First-principles data

r2SCAN run on La8RuIr2Pd (space group P2/m) finished: energy above hull (E_hull) = 40 meV per atom, cohesive energy (E_coh) = 5.21 eV atom⁻¹, N(EF) = 0.87 per eV per atom, unrenormalised electronic heat capacity coefficient = 24.5 mJ/(mol K²), ρ = 7.01 g/cm^3, formation energy E_f calculated with spin–orbit coupling (SOC) = -0.523 eV atom⁻¹
r2SCAN+rVV10 run on CsAg2P2Se6 (space group P-1) finished: energy above hull (E_hull) = 32 meV per atom, cohesive energy (E_coh) = 3.13 eV atom⁻¹, N(EF) = 0.52 per eV per atom, unrenormalised electronic heat capacity coefficient = 13.4 mJ/(mol K²), ρ = 4.79 g/cm^3
PBEsol+DMFT run on Zr2RuGe (space group P21/m) finished: coefficient of the T-linear term in the electronic heat capacity = 4.812 mJ/(mol K²)
r2SCAN run on ScYAl2N4 (space group P2/m) finished: frequency of the lowest Γ-point optical mode (negative values denote imaginary frequencies) = 118.4 1/cm, orientation-averaged linear thermal expansion coefficient αL(300 K) = 8.984 ppm/K, average Grüneisen parameter at 300 K = 2.042, heat capacity Cp at 300 K = 150.32 J/(mol K), S at 298.15 K = 123.44 J/(mol K)
r2SCAN+rVV10 run on PaHICl (space group R3m) finished: energy above hull (E_hull) = 11 meV per atom, cohesive energy (E_coh) = 4.26 eV atom⁻¹, N(EF) = 0.05 per eV per atom, unrenormalised electronic heat capacity coefficient = 0.52 mJ/(mol K²), ρ = 6.81 g/cm^3, formation energy E_f calculated with spin–orbit coupling (SOC) = -1.249 eV atom⁻¹
r2SCAN+U run on Li2MnSiO4 (space group Pc) finished: phonon contribution to the entropy (T = 50 K) = 5.6 J/(mol K), phonon contribution to the entropy (T = 100 K) = 24.0 J/(mol K), phonon contribution to the entropy (T = 200 K) = 73.6 J/(mol K), phonon contribution to the entropy (T = 298 K) = 121.6 J/(mol K), phonon contribution to the entropy (T = 600 K) = 234.4 J/(mol K), phonon contribution to the entropy (T = 1000 K) = 328.8 J/(mol K)
PET-OMAD-S (machine-learned potential) run on CaAl2S4 (calcium thioaluminate) (space group I422) finished: S at 298.15 K = 188.86 J/(mol K)
r2SCAN run on Y6Ru5Pt (space group Immm) finished: energy above hull (E_hull) = 20 meV per atom, cohesive energy (E_coh) = 5.64 eV atom⁻¹, N(EF) = 0.50 per eV per atom, unrenormalised electronic heat capacity coefficient = 14.2 mJ/(mol K²), ρ = 8.65 g/cm^3, formation energy E_f calculated with spin–orbit coupling (SOC) = -0.473 eV atom⁻¹
r2SCAN+U run on MnFeF5 (space group C2/c) finished: heat capacity Cv at 50 K = 34.3 J/(mol K), heat capacity Cv at 100 K = 79.8 J/(mol K), heat capacity Cv at 200 K = 128.1 J/(mol K), heat capacity Cv at 298 K = 149.1 J/(mol K), heat capacity Cv at 600 K = 167.3 J/(mol K), heat capacity Cv at 1000 K = 171.5 J/(mol K)
PBEsol+DMFT run on CoCu2Al4 (space group R-3m) finished: coefficient of the T-linear term in the electronic heat capacity = 12.642 mJ/(mol K²)
PBEsol+DMFT run on MoCo2 (space group Fd-3m) finished: coefficient of the T-linear term in the electronic heat capacity = 26.607 mJ/(mol K²)
PBEsol+DMFT at 600 K with a fixed double counting run on HfTi3 (space group R-3m), double counting: fixed, bands: pbesol, kelvin: 600 finished: proportion of states on the magnetic ions at the poorer edge of the DMFT band gap, defined as 0 if the gap is absent or set by a broad band = 0.00 %, electronic heat capacity coefficient by DMFT = 24.8 mJ/(mol K²)
r2SCAN run on TmAgSi (space group P-62m) finished: energy above hull (E_hull) = 0.0 meV per atom, N(EF) = 0.13 per eV per atom, unrenormalised electronic heat capacity coefficient = 0.90 mJ/(mol K²), ρ = 8.79 g/cm^3
r2SCAN run on Nb3Rh2Ir (space group P4/mmm) finished: energy above hull (E_hull) = 41 meV per atom, cohesive energy (E_coh) = 6.72 eV atom⁻¹, N(EF) = 0.79 per eV per atom, unrenormalised electronic heat capacity coefficient = 11.22 mJ/(mol K²), ρ = 11.93 g/cm^3, formation energy E_f calculated with spin–orbit coupling (SOC) = -0.497 eV atom⁻¹
r2SCAN run on Sc8CP3Te4 (space group R-3m) finished: energy above hull (E_hull) = 42 meV per atom, cohesive energy (E_coh) = 5.12 eV atom⁻¹, N(EF) = 0.41 per eV per atom, unrenormalised electronic heat capacity coefficient = 15.4 mJ/(mol K²), ρ = 4.81 g/cm^3, formation energy E_f calculated with spin–orbit coupling (SOC) = -1.422 eV atom⁻¹
r2SCAN run on CeRuAsH (space group P4/nmm) finished: energy above hull (E_hull) = 22 meV per atom, cohesive energy (E_coh) = 4.75 eV atom⁻¹, N(EF) = 0.72 per eV per atom, unrenormalised electronic heat capacity coefficient = 6.80 mJ/(mol K²), ρ = 8.05 g/cm^3
r2SCAN, quasi-harmonic to first order, at constant pressure, with the electrons' part, if any run on Ti3MnB8 (space group P6/mmm) finished: Cp(300 K) from r2SCAN = 181 J/(mol K)
r2SCAN run on Sc2MoGe2 (space group P4/mbm) finished: energy above hull (E_hull) = 61 meV per atom, cohesive energy (E_coh) = 4.96 eV atom⁻¹, N(EF) = 0.37 per eV per atom, unrenormalised electronic heat capacity coefficient = 4.35 mJ/(mol K²), ρ = 6.11 g/cm^3
r2SCAN run on Zr4Co3Rh (space group R-3m) finished: energy above hull (E_hull) = 18 meV per atom, cohesive energy (E_coh) = 5.74 eV atom⁻¹, N(EF) = 0.59 per eV per atom, unrenormalised electronic heat capacity coefficient = 11.12 mJ/(mol K²), ρ = 7.92 g/cm^3
r2SCAN run on SrB2S4 (space group R-3) finished: heat capacity Cv at 50 K = 44.1 J/(mol K), heat capacity Cv at 100 K = 77.7 J/(mol K), heat capacity Cv at 200 K = 114.1 J/(mol K), heat capacity Cv at 298 K = 133.7 J/(mol K), heat capacity Cv at 600 K = 159.6 J/(mol K), heat capacity Cv at 1000 K = 168.7 J/(mol K)
PBEsol+DMFT run on ordered Hf1.5Ti2.5Zn (space group Amm2) finished: coefficient of the T-linear term in the electronic heat capacity = 14.660 mJ/(mol K²)
r2SCAN run on Y5Mg13Zn5 (space group Cmcm) finished: energy above hull (E_hull) = 0.0 meV per atom, cohesive energy (E_coh) = 2.40 eV atom⁻¹, N(EF) = 0.47 per eV per atom, unrenormalised electronic heat capacity coefficient = 25.3 mJ/(mol K²), ρ = 3.49 g/cm^3
r2SCAN+rVV10 run on PrCoSi (space group P4/nmm) finished: heat capacity Cv at 50 K = 16.5 J/(mol K), heat capacity Cv at 100 K = 39.6 J/(mol K), heat capacity Cv at 200 K = 60.6 J/(mol K), heat capacity Cv at 298 K = 67.8 J/(mol K), heat capacity Cv at 600 K = 72.9 J/(mol K), heat capacity Cv at 1000 K = 74.1 J/(mol K)
r2SCAN run on Mn2Pd3Pt3 (space group Pmmm) finished: energy above hull (E_hull) = 0.0 meV per atom, cohesive energy (E_coh) = 4.92 eV atom⁻¹, N(EF) = 0.87 per eV per atom, unrenormalised electronic heat capacity coefficient = 16.48 mJ/(mol K²), ρ = 14.15 g/cm^3, formation energy E_f calculated with spin–orbit coupling (SOC) = -0.429 eV atom⁻¹